First-principles data

Br$_{4}$PtRb$_{2}$ (space group P4/mmm, No. 123); r2SCAN+rVV10; volume of the unit cell 250.3 Å³; number of formula units Z 1; volume per atom 35.76 Å³
Al$_{2}$LuO$_{6}$Sc (space group R3, No. 146); DFT-r2SCAN; volume of the unit cell (hexagonal axes) 297.7 Å³; number of formula units Z 3; volume per atom 9.923 Å³
F$_{2}$GaO$_{8}$P$_{2}$Sr$_{2}$ (space group P2$_{1}$/c, No. 14); DFT-PBEsol; volume of the unit cell 764.4 Å³; number of atoms in the cell 60
MgNb$_{2}$O$_{6}$ (space group P4$_{2}$/mnm, No. 136); DFT-PBE; volume of the unit cell 210.5 Å³; number of atoms in the cell 18
I$_{2}$O$_{12}$Zn$_{5}$ (space group Pn$\bar{3}$, No. 201); DFT-r2SCAN; volume of the unit cell 424.5 Å³; number of atoms in the cell 38; volume per atom 11.17 Å³
Sr₂OIF (space group Cmme, orthorhombic); r2SCAN+rVV10; volume of the unit cell (Z = 4) 484.2 Å³
AlGa$_{2}$InS$_{4}$Se$_{2}$ (space group P1, No. 1); SevenNet-0+D3(BJ) (machine-learned potential); volume of the unit cell 229.5 Å³; number of formula units Z 1
CoO$_{2}$Pt (space group R$\bar{3}$m, No. 166); PET-OMAD-S (machine-learned potential); volume of the unit cell (hexagonal axes, Z = 3) 120.8 Å³; volume per atom 10.07 Å³
Lu$_{2}$O$_{12}$W$_{3}$ (space group Pbcn, No. 60); DFT-HSE06; volume of the unit cell 1395 Å³; number of formula units Z 4
Ga$_{3}$Hf$_{2}$Lu$_{2}$N$_{3}$Ti$_{2}$ (space group Cmc2$_{1}$, No. 36); DFT-r2SCAN; volume of the unit cell 724.3 Å³; number of formula units Z 4
NbSi$_{6}$VW (space group P2, No. 3); DFT-PBE; volume of the unit cell (9 atoms) 123.6 Å³; volume per atom 13.74 Å³
Ag$_{2}$SbScSe$_{4}$ (space group Ama2, No. 40); DFT-r2SCAN; volume of the unit cell 922.7 Å³; number of atoms in the cell 32
CuKPt (space group P4/nmm, No. 129); r2SCAN+rVV10; volume of the unit cell (6 atoms) 139.0 Å³
S$_{2}$Sn (space group Fdd2, No. 43); DFT (LDA) (remark: doubtful: it relaxed to a cell whose proportions differ from the given one's by over 8%); volume of the unit cell 601.9 Å³; number of formula units Z 8
CdClI (space group P$\bar{1}$, No. 2); HSE06+D3; volume of the unit cell 189.8 Å³; number of formula units Z 2
Ag$_{4}$Cu$_{2}$F$_{9}$ (space group C2/c, No. 15); r2SCAN+U; volume of the unit cell 847.2 Å³; number of formula units Z 4